Simulation summary

## Os2Sn3 (P-4c2)
HSE06 results
conventional cell volume (20 atoms): 381.6 Å³

## Al5 As3 In1 P2 Sb1 (Cm)
r²SCAN results
volume of the conventional unit cell (Z = 2): 572.8 Å³
volume per atom: 23.87 Å³

## Co1 Ni2 Ta1 (Fmmm)
PET-OMat-S (machine-learned potential) results
cell volume V (Z = 4): 196.0 Å³

## As2SSe2 (R-3m)
CHGNet 0.3.0+D3(BJ) (machine-learned potential) results
unit cell volume (hexagonal axes, Z = 3): 322.1 Å³
volume per atom: 21.47 Å³